{"formula": "rhombohedral intermetallic Y₃Ni₂Ir₇", "sg": "R-3m", "xc": "DFT (r2SCAN)", "remark": "metallic, and in good metals electrons carry most of the heat", "K/G": 2.76, "longitudinal acoustic velocity [km/s]": 4.76, "shear sound velocity [km/s]": 2.35, "average sound velocity [km/s]": 2.64, "Debye temperature TD [K]": 307, "minimum lattice thermal conductivity [W/mK]": 0.81}
{"formula": "monoclinic Li₄CrSbO₆", "sg": "C2", "xc": "r²SCAN+U", "K/G": 1.54, "longitudinal acoustic velocity [km/s]": 6.76, "shear sound velocity [km/s]": 3.99, "average sound velocity [km/s]": 4.42, "Debye temperature TD [K]": 629, "minimum lattice thermal conductivity [W/mK]": 1.9}
{"formula": "YCl3", "sg": "C2/m", "xc": "r²SCAN+rVV10", "K/G": 2.06, "longitudinal acoustic velocity [km/s]": 2.80, "shear sound velocity [km/s]": 1.52, "average sound velocity [km/s]": 1.70, "Debye temperature TD [K]": 163, "minimum lattice thermal conductivity [W/mK]": 0.34}
{"formula": "monoclinic intermetallic Zr₂CoCuZn", "sg": "P2₁/m", "xc": "DFT (r2SCAN)", "remark": "metallic, and in good metals electrons carry most of the heat", "K/G": 2.95, "longitudinal acoustic velocity [km/s]": 4.73, "shear sound velocity [km/s]": 2.29, "average sound velocity [km/s]": 2.57, "Debye temperature TD [K]": 302, "minimum lattice thermal conductivity [W/mK]": 0.81}
{"formula": "monoclinic Sc₃Te₂Se₂", "sg": "C2/m", "xc": "r²SCAN+rVV10", "remark": "metallic, and in good metals electrons carry most of the heat", "K/G": 1.52, "longitudinal acoustic velocity [km/s]": 4.53, "shear sound velocity [km/s]": 2.68, "average sound velocity [km/s]": 2.97, "Debye temperature TD [K]": 302, "minimum lattice thermal conductivity [W/mK]": 0.64}
{"formula": "Ca5Au2N4", "sg": "P4/ncc", "xc": "DFT (r2SCAN)", "K/G": 2.08, "longitudinal acoustic velocity [km/s]": 4.76, "shear sound velocity [km/s]": 2.58, "average sound velocity [km/s]": 2.88, "Debye temperature TD [K]": 322, "minimum lattice thermal conductivity [W/mK]": 0.78}
{"formula": "BiGeTe3", "sg": "P21/m", "xc": "r²SCAN+rVV10", "remark": "metallic, and in good metals electrons carry most of the heat", "K/G": 3.18, "longitudinal acoustic velocity [km/s]": 2.53, "shear sound velocity [km/s]": 1.19, "average sound velocity [km/s]": 1.34, "Debye temperature TD [K]": 126, "minimum lattice thermal conductivity [W/mK]": 0.27}
{"formula": "tetragonal intermetallic Ba₂Ag₃InGa₄", "sg": "P-4m2", "xc": "DFT (r2SCAN)", "remark": "metallic, and in good metals electrons carry most of the heat", "K/G": 2.19, "longitudinal acoustic velocity [km/s]": 3.56, "shear sound velocity [km/s]": 1.89, "average sound velocity [km/s]": 2.12, "Debye temperature TD [K]": 219, "minimum lattice thermal conductivity [W/mK]": 0.49}
{"formula": "orthorhombic calcium magnesium oxide CaMg₃O₄", "sg": "Pmmm", "xc": "DFT (r2SCAN)", "K/G": 1.35, "longitudinal acoustic velocity [km/s]": 9.19, "shear sound velocity [km/s]": 5.61, "average sound velocity [km/s]": 6.19, "Debye temperature TD [K]": 842, "minimum lattice thermal conductivity [W/mK]": 2.4}
{"formula": "triclinic calcium manganese oxide Ca₂Mn₉O₁₃", "sg": "P-1", "xc": "r²SCAN+U", "remark": "metallic, and in good metals electrons carry most of the heat", "K/G": 2.39, "longitudinal acoustic velocity [km/s]": 6.45, "shear sound velocity [km/s]": 3.34, "average sound velocity [km/s]": 3.74, "Debye temperature TD [K]": 498, "minimum lattice thermal conductivity [W/mK]": 1.5}
{"formula": "triclinic C₁₂H₈O₁₀P₂W₂", "sg": "P-1", "xc": "r²SCAN+rVV10", "K/G": 1.89, "longitudinal acoustic velocity [km/s]": 2.71, "shear sound velocity [km/s]": 1.51, "average sound velocity [km/s]": 1.68, "Debye temperature TD [K]": 210, "minimum lattice thermal conductivity [W/mK]": 0.56}
{"formula": "tetragonal intermetallic Ta₃Cr", "sg": "P4/mmm", "xc": "DFT (r2SCAN)", "remark": "metallic, and in good metals electrons carry most of the heat", "K/G": 3.38, "longitudinal acoustic velocity [km/s]": 4.32, "shear sound velocity [km/s]": 1.99, "average sound velocity [km/s]": 2.24, "Debye temperature TD [K]": 263, "minimum lattice thermal conductivity [W/mK]": 0.71}
{"formula": "antiperovskite Tb₃InN", "xc": "DFT (r2SCAN)", "remark": "metallic, and in good metals electrons carry most of the heat", "K/G": 1.35, "longitudinal acoustic velocity [km/s]": 4.56, "shear sound velocity [km/s]": 2.78, "average sound velocity [km/s]": 3.07, "Debye temperature TD [K]": 324, "minimum lattice thermal conductivity [W/mK]": 0.71}
{"formula": "hexagonal Cs₂NaAu₃(CN)₆", "sg": "P6₃/mmc", "xc": "DFT (r2SCAN)", "K/G": 3.04, "longitudinal acoustic velocity [km/s]": 2.29, "shear sound velocity [km/s]": 1.09, "average sound velocity [km/s]": 1.23, "Debye temperature TD [K]": 132, "minimum lattice thermal conductivity [W/mK]": 0.32}
{"formula": "tetragonal intermetallic Y₄Mg₃Cu", "sg": "P4/mmm", "xc": "DFT (r2SCAN)", "remark": "metallic, and in good metals electrons carry most of the heat", "K/G": 1.86, "longitudinal acoustic velocity [km/s]": 4.59, "shear sound velocity [km/s]": 2.57, "average sound velocity [km/s]": 2.86, "Debye temperature TD [K]": 288, "minimum lattice thermal conductivity [W/mK]": 0.62}
{"formula": "tetragonal intermetallic CrCuAl₂", "sg": "P4/mmm", "xc": "DFT (r2SCAN)", "remark": "metallic, and in good metals electrons carry most of the heat", "K/G": 1.77, "longitudinal acoustic velocity [km/s]": 6.00, "shear sound velocity [km/s]": 3.40, "average sound velocity [km/s]": 3.79, "Debye temperature TD [K]": 473, "minimum lattice thermal conductivity [W/mK]": 1.3}